Calculated properties

* Ti6ON2 (P-31m): DFT-r2SCAN reflectivity for light of wavelength 450 nm 46 %, reflectivity for light of wavelength 550 nm 51 %, reflectivity for light of wavelength 633 nm 52 %, reflectivity for light of wavelength 650 nm 52 %
* Ni3Sb2 (#72): DFT-r2SCAN reflectivity for light of wavelength 450 nm 54 %, reflectivity for light of wavelength 550 nm 57 %, reflectivity for light of wavelength 633 nm 59 %, reflectivity for light of wavelength 650 nm 59 %
* BaMg10Al2 (#69): DFT-r2SCAN reflectivity for light of wavelength 450 nm 80 %, reflectivity for light of wavelength 550 nm 80 %, reflectivity for light of wavelength 633 nm 79 %, reflectivity for light of wavelength 650 nm 79 %
* ScPd2Si2 (#129): DFT-r2SCAN reflectivity for light of wavelength 450 nm 49 %, reflectivity for light of wavelength 550 nm 48 %, reflectivity for light of wavelength 633 nm 50 %, reflectivity for light of wavelength 650 nm 48 %
* Ti2MoZn (#225): DFT-r2SCAN reflectivity for light of wavelength 450 nm 56 %, reflectivity for light of wavelength 550 nm 53 %, reflectivity for light of wavelength 633 nm 63 %, reflectivity for light of wavelength 650 nm 65 %
* Mn5B3 (#140): DFT-r2SCAN reflectivity for light of wavelength 450 nm 52 %, reflectivity for light of wavelength 550 nm 57 %, reflectivity for light of wavelength 633 nm 58 %, reflectivity for light of wavelength 650 nm 58 %
* Zr6GaSn (#200): DFT-r2SCAN reflectivity for light of wavelength 450 nm 54 %, reflectivity for light of wavelength 550 nm 58 %, reflectivity for light of wavelength 633 nm 60 %, reflectivity for light of wavelength 650 nm 60 %
* Ba2Mg3Al (R-3m): DFT-r2SCAN reflectivity for light of wavelength 450 nm 50 %, reflectivity for light of wavelength 550 nm 58 %, reflectivity for light of wavelength 633 nm 60 %, reflectivity for light of wavelength 650 nm 60 %